First-principles data

Fe₇Ni₃ [C2/m] by PBEsol+DMFT at 600 K with a fixed double counting -> magnetic-ion character at the poorer band edge in DMFT, set to 0 if gapless or if a wide band determines the gap 0.00 %
BaLaV₄As₄ [P4/mmm], double counting: fixed, bands: pbesol, kelvin: 600 by PBEsol+DMFT at 600 K with a fixed double counting -> magnetic-ion character at the poorer band edge in DMFT, set to 0 if gapless or if a wide band determines the gap 0.00 %
Nb₂Fe [P4/mmm], double counting: fixed, bands: pbesol, kelvin: 600 by PBEsol+DMFT at 600 K with a fixed double counting -> magnetic-ion character at the poorer band edge in DMFT, set to 0 if gapless or if a wide band determines the gap 0.00 %
Ti15MnC8 [R3m], double counting: fixed, bands: r2scan, kelvin: 600 by r2SCAN+DMFT at 600 K with a fixed double counting -> magnetic-ion character at the poorer band edge in DMFT, set to 0 if gapless or if a wide band determines the gap 0.00 %
MgNiTi₄N₆ [P2₁/m], double counting: fixed, bands: r2scan, kelvin: 600 by r2SCAN+DMFT at 600 K with a fixed double counting -> magnetic-ion character at the poorer band edge in DMFT, set to 0 if gapless or if a wide band determines the gap 0.00 %
NbSnSb [Fmmm] by PBEsol+DMFT at 600 K with a fixed double counting -> magnetic-ion character at the poorer band edge in DMFT, set to 0 if gapless or if a wide band determines the gap 0.00 %
Cr₂Co₄P₃ [Pm], double counting: fixed, bands: r2scan, kelvin: 600 by r2SCAN+DMFT at 600 K with a fixed double counting -> magnetic-ion character at the poorer band edge in DMFT, set to 0 if gapless or if a wide band determines the gap 0.00 %
Y₃Ni₆Ge₂ [Im3̄m] by PBEsol+DMFT at 600 K with a fixed double counting -> magnetic-ion character at the poorer band edge in DMFT, set to 0 if gapless or if a wide band determines the gap 0.00 %
VPd₄Cu₃ [Im3̄m], double counting: fixed, bands: r2scan, kelvin: 600 by r2SCAN+DMFT at 600 K with a fixed double counting -> magnetic-ion character at the poorer band edge in DMFT, set to 0 if gapless or if a wide band determines the gap 0.00 %
YCo₄B [P6/mmm] by r2SCAN+DMFT at 600 K with a fixed double counting -> magnetic-ion character at the poorer band edge in DMFT, set to 0 if gapless or if a wide band determines the gap 0.00 %, DMFT average long-lived local moment per Co atom 0.38 μB
Sr8Mo8O23 [I4/mmm], double counting: following, bands: pbesol, kelvin: 600 by PBEsol+DMFT at 600 K -> magnetic-ion character at the poorer band edge in DMFT, set to 0 if gapless or if a wide band determines the gap 0.00 %
FeCoPd₆ [P4/mmm], double counting: fixed, bands: r2scan, kelvin: 600 by r2SCAN+DMFT at 600 K with a fixed double counting -> magnetic-ion character at the poorer band edge in DMFT, set to 0 if gapless or if a wide band determines the gap 0.00 %
Ti₃Mn₃Si₂As [P6̄2m], double counting: fixed, bands: r2scan, kelvin: 600 by r2SCAN+DMFT at 600 K with a fixed double counting -> magnetic-ion character at the poorer band edge in DMFT, set to 0 if gapless or if a wide band determines the gap 0.00 %
BaFe₄As₄ [P4/mmm], double counting: fixed, bands: r2scan, kelvin: 600 by r2SCAN+DMFT at 600 K with a fixed double counting -> magnetic-ion character at the poorer band edge in DMFT, set to 0 if gapless or if a wide band determines the gap 0.00 %
MnN [F4̄3m] by PBEsol+DMFT at 600 K -> magnetic-ion character at the poorer band edge in DMFT, set to 0 if gapless or if a wide band determines the gap 0.00 %
Fe₅AlSi₄ [P4/mmm] by r2SCAN+DMFT at 600 K with a fixed double counting -> magnetic-ion character at the poorer band edge in DMFT, set to 0 if gapless or if a wide band determines the gap 0.00 %, DMFT average long-lived local moment per Fe atom 0.00 μB